## La<sub>2</sub>YGa<sub>3</sub>Al<sub>2</sub>O<sub>12</sub> (space group I4<sub>1</sub>/acd)
r2SCAN meta-GGA results
volumetric mass density: 5.71 g/cm^3
energy relative to competing phases: 31 meV per atom
cohesive energy per atom: 6.15 eV per atom

## a-Al-Si-O-N (cation ratio Al:Si = 56:44, N/(N+O) = 0.44)
r²SCAN+rVV10 results
remark: a learned potential made the glass
specific mass: 3.01 g/cm^3

## amorphous As38Se62
r²SCAN+rVV10 results
remark: a learned potential made the glass
specific mass: 4.42 g/cm^3

## GdFeB4 (space group Pbam)
r2SCAN meta-GGA results
volumetric mass density: 7.26 g/cm^3
energy relative to competing phases: -2 meV per atom
cohesive energy per atom: 6.10 eV per atom
electronic density of states at the Fermi level N(E<sub>F</sub>): 0.19 per eV per atom